crystal  space group  case  functional  remark  result
rhombohedral MgCdPt3Si  R3m, no. 160  -  PET-OMAD-S (machine-learned potential)  -  volume 16 Å³/atom
monoclinic MnTi2Te6  C2/m, no. 12  -  r2SCAN+rVV10  -  nearest neighbours (Mn–Te) 2.71 Å; nearest neighbours (Ti–Te) 2.75 Å
monoclinic NiSb(PO4)2  P21/m, no. 11  -  r2SCAN+U  -  sizes of spin moments (with spin-orbit coupling, Ni) 1.71 μB
CdGaAsS  Pmn21  -  DFT-HSE06  -  calculated least direct gap 1.49 eV
Ag2HgGeO4  Fmm2  -  DFT-r2SCAN  -  formation energy -0.7 eV/atom
tetragonal Sc5CuIn4  P4/mmm, no. 123  -  DFT-r2SCAN  -  mean Bader charge (Sc) 1.33 e; mean Bader charge (Cu) -1.58 e; mean Bader charge (In) -1.27 e
K5BiO5  C2  -  DFT-r2SCAN  -  density 3.70 g/cm³; energy above competing phases 41 meV/atom; cohesive energy 3.27 eV/atom
trigonal La6Co2Mn  P-31m, no. 162  -  DFT-r2SCAN  -  volume 30 Å³/atom
monoclinic LaCoAl  C2/m, no. 12  -  AM05  doubtful: it includes the strain energy of another functional's geometry  formation energy -0.4 eV/atom
zircon-type YVO4  -  Mg_Y defect  DD-RSH-CAM  -  transition level above valence band (+1/-1) 2.16 eV; transition level below conduction band (+1/-1) 4.15 eV
tetragonal AlGaAs2(112) [zincblende (110)]/tetragonal InGaAs2(100) [zincblende (110)] stack, lattice match 4  -  -  r2SCAN+rVV10  -  work of separation 1.65 J/m²; shortest distance across 2.45 Å; interface dipole -0.04 eV
hexagonal LaZn5(11-21)/cubic CaO(100) stack  -  -  r2SCAN+rVV10  -  shortest distance across 2.34 Å; interface dipole 1.83 eV
tetragonal SrIrIn5  P4/mmm, no. 123  -  DFT-r2SCAN  -  plasma frequency 4.65 eV; rms Fermi velocity 7.96 ×10⁵ m/s; resistivity times mean free path 19.0 ×10⁻¹⁶ Ω m²; lowest plasma frequency 4.06 eV; highest plasma frequency 4.92 eV; resistivity times mean free path along best axis 16.8 ×10⁻¹⁶ Ω m²
monoclinic CaTa2O6  C2/m, no. 12  (001) facet, terminated by half a plane of Ca over O, from the bulk band edges  DFT-r2SCAN  -  surface electron affinity 0.7 eV
B2 HfCo  -  -  r2SCANh  -  net magnetic moment 0.5 μB/atom
tetragonal GeS2  P42/nmc, no. 137  -  r2SCAN+rVV10 shifted to the HSE06 gap  -  calculated onset above band gap 0.33 eV; onset of direct absorption at 10 per μm 4.32 eV; direct absorption at 589 nm 0.00 per μm; efficiency of an ideal solar cell 0.5 μm thick by direct absorption 9.6 %